compound  symmetry  system  theory  remark  result
Ba3TaAs3O  No. 62  -  r2SCAN+rVV10  -  distance to the convex hull 0.0 meV/atom; atomisation energy per atom 5.08 eV per atom; D_calc 5.47 g/cm^3; formation energy with SOC -1.703 eV per atom
TlInGa2Cl8  No. 147  -  r2SCAN+SOC  -  valence-band spin-splitting energy 0.00 meV; spin-splitting parameter α of the valence band 0.00 eV Å; conduction band spin-splitting energy 0.00 meV; spin-splitting parameter α of the conduction band 0.00 eV Å
AgMnBr5  No. 1  -  r2SCAN+U+rVV10 shifted to the HSE06 gap  -  n_∞ 3.03; high-frequency dielectric constant 9.18; refractive index at 589 nm 1.85; birefringence Δn at long wavelengths 0.761; birefringence (λ = 589 nm) 0.969; photon energy hν at the 1 per micron onset of direct absorption 0.93 eV
Sr2ZnO2I2  C2/m  -  r2SCAN+D3(BJ)-ATM  -  electron effective mass m* 0.35 m₀
Sb on top of InP(001)  -  -  r2SCAN with HSE06 band edges  this method failed a lab check: a barrier's change between two contacts on one III–V crystal; this method failed a lab check: a barrier's change between two nitrides or other such compounds on Si or Ge  n-SBH 0.49 eV; p-SBH 0.85 eV
ordered Ca2Se0.5S2.5  No. 8  -  DFT (LDA)  -  computed smallest direct gap 1.522 eV
Sr3MoO6  No. 12  CB electrons  HSE06+SOC  -  thermopower at 600 K for a doping level of 1e+18 cm⁻³ -676 uV/K; thermopower at 600 K for a doping level of 1e+19 cm⁻³ -479 uV/K; thermopower at 600 K for a doping level of 1e+20 cm⁻³ -290 uV/K; thermopower at 600 K for a doping level of 1e+21 cm⁻³ -138 uV/K
ordered Zn0.5Cd0.5Sb2  No. 7  -  DFT-HSE06  -  highest Γ-point phonon frequency of the simulation cell 197.4 cm-1; mixing energy relative to ZnSb2 and CdSb2 in the Pna21 structure 6.338 meV/atom
Nb2Pd3Pt3  No. 47  SL with (m, n) = (1, 1)  DFT-HSE06  -  density of states within about 0.4 eV of the Fermi energy 0.341 states/eV per atom
monolayer MoxW1−xSe2 (x = 0.25) stacked on monolayer WTeSe  -  -  r2SCAN+rVV10 with HSE06 band edges  -  ΔE_c (Mo0.25W0.75Se2 relative to WTeSe) 0.295 eV
Nb4FeP  No. 124  -  DFT-r2SCAN  -  optical reflectivity R at 450 nm 58 %; optical reflectivity R at 550 nm 60 %; optical reflectivity R at 633 nm 59 %; optical reflectivity R at 650 nm 59 %
spinel ZnGa2O4  -  -  r2SCAN0+SOC  -  computed widest band gap in the vicinity of the Fermi level 5.549 eV; computed HOMO-LUMO gap 5.549 eV
CoSi on GaN(0001)  -  -  DFT-r2SCAN  -  specific interfacial energy 1.91 J/m^2
Cs2LiNiI6  No. 164  -  r2SCAN+U+rVV10  -  net magnetic moment μ 0.00 μB/atom
YWN3  No. 33  -  HSEsol  -  computed minimum direct energy gap 2.16 eV; D_calc 8.94 g/cm^3; ΔE vs. competing phases 11 meV/atom
Sc4Pt3Sn  No. 166  tin-119 Mössbauer spectra  DFT-r2SCAN  -  chemical isomer shift of tin relative to SnO2 or CaSnO3 1.85 mm/s; nuclear quadrupole splitting of Sn 0.39 mm/s; EFG V_zz (Sn) -4.68 ×10²¹ V/m²; (V_xx − V_yy)/V_zz at the Sn site 0.00
Y4ZnN2S  No. 187  -  DFT-r2SCAN  -  magnitude of C_Q(N) 0.029 MHz; position of the highest-frequency peak in the nitrogen NQR spectrum 0.021 MHz; EFG V_zz (S) 2.53 ×10²¹ V/m²; (V_xx − V_yy)/V_zz at the S site 0.00; magnitude of C_Q(S) 4.24 MHz; position of the highest-frequency peak in the sulfur NQR spectrum 2.12 MHz
amorphous Hf19.6La13.9Ti2.1O64.3  -  -  r2SCAN+rVV10  a learned potential made the glass  material density 7.668 g/cm^3; Young's modulus (Y) 104.612 GPa; average cation CN 6.451; mean bond distance 2.261 angstrom; formation energy -3.740 eV per atom
KCrW2O8  No. 164  -  r2SCAN+U  -  distance to the convex hull 35 meV/atom; D_calc 4.99 g/cm^3
Rb2AgNbS4  No. 70  -  r2SCAN+rVV10  -  per-atom electron population of the occupied Rb(4p) states 6.0; band center ε_4p − E_VBM of occupied Rb states -10.27 eV; per-atom electron population of the occupied Ag(4d) states 9.8; band center ε_4d − E_VBM of occupied Ag states -3.45 eV; per-atom electron population of the occupied Nb(4d) states 4.0; per-atom electron population of the occupied S(3p) states 4.7
LaGeN2F  No. 63  -  DFT-HSE06  -  cell parameter a 3.710 angstrom; lattice constant b 11.00 angstrom; c-axis lattice parameter 7.745 angstrom; D_calc 5.434 g/cm^3; ⟨d_NN⟩ 2.036 angstrom; minimum distance from F to its nearest neighbors 2.574 angstrom
AlRuO4  No. 14  temp. 300 K  DFT-r2SCAN  -  κ_L 26 W m-1 K-1; phonon thermal conductivity of the isotopically pure crystal 27 W m-1 K-1; lattice thermal conductivity at a crystallite size of 100 nm 15 W m-1 K-1; lattice thermal diffusivity (D_lat) 9.0 mm²/s; isochoric volumetric heat capacity 2.93 MJ/(m³ K); anharmonic phonon line width in % of frequency (heat-capacity-weighted average) 0.92
RhPSe  P213  F on Se's site  r2SCAN with HSE06 band edges  -  zero-phonon line for hole capture in charge state 0 1.50 eV; Franck–Condon shift for hole capture at charge 0 0.48 eV; avg. phonon energy (h⁺ capture at q = 0) 18 meV; lower bound on the Huang–Rhys factor S for hole capture in charge state 0 26.7; ΔE_b (classical, nonradiative hole capture, q = 0) 0.54 eV; PL peak position for radiative hole capture by the 0 charge state 1.02 eV
Sr3N2  No. 167  -  DFT-r2SCAN  -  electron effective mass in the ab plane 0.31 m₀; electron effective mass m_e* along the c direction 0.20 m₀